First-principles data

Na2Pb3Cl8 in C2/m by r2SCAN+rVV10 shifted to the HSE06 gap => refractive index na at 589 nm 1.95, refractive index nb at 589 nm 1.96, refractive index at 589 nm normal to the ab plane 1.96
xenotime-type scandium arsenate, Mn substituting for Sc by r2SCAN with HSE06 band edges (remark: further charges may be stable) => number of unpaired electrons (q = +1) 3, number of unpaired electrons (q = 0) 4, number of unpaired electrons (q = -1) 5, number of unpaired electrons (q = -4) 4
Sr3MoO6(11-20) in R-3, terminated by SrO (out of SrO2), with SrO2, 2 O, 2 Mo, 2 O, SrO2, SrO2 and 2 Sr beneath, from the bulk band edges by HSE06 => E_vac − E_VBM 5.75 eV
Sb5O7I in P21/c by HSE06 => E_form -1.19 eV/atom
zincblende boron arsenide, migration of the H interstitial, q = +1 by r2SCAN => migration barrier in all three dimensions 0.76 eV
MgCo2RhC in P4/mmm by r2SCAN => cell volume per atom 11.7 Å^3/atom
Y2NiSb2 in P6_3/mmc by r2SCAN => reflectivity (450 nm) 41 %, reflectivity (550 nm) 41 %, reflectivity (633 nm) 44 %, reflectivity (650 nm) 43 %
LaIrGe3 in I4mm by r2SCAN + SOC (remark: The undoped crystal's own electrons and holes change the coefficient by 10 μV/K or more up to 10²¹ per cm³ at 300 K, up to 10²¹ at 600 K and up to 10²¹ at 900 K, and the second set's often at heavier doping and lower temperature too. Those values hang on the overlap, and on giving electrons and holes the same relaxation time. HSE06 gives these bands no gap) => 300 K conductivity-to-relaxation-time ratio (undoped) 270 ×10¹⁸ per Ω m s, 600 K conductivity-to-relaxation-time ratio (undoped) 270 ×10¹⁸ per Ω m s, 900 K conductivity-to-relaxation-time ratio (undoped) 270 ×10¹⁸ per Ω m s